Computed values

Task: estimate the PBEsol+DMFT result for GePdTe (space group F-43m).
Answer: electronic heat capacity coefficient 0.792 mJ/(mol K²)

Q: What does r²SCAN give for La2Cu4GaAl3 (space group P-4m2)?
A: The ΔE_hull is 62 meV/atom, the crystal binding energy relative to isolated atoms is 4.12 eV atom⁻¹, the total density of states (TDOS) at EF is 0.68 per eV per atom, the γ_bare is 16.0 mJ/(mol K²) and the density is 6.09 g/cm³.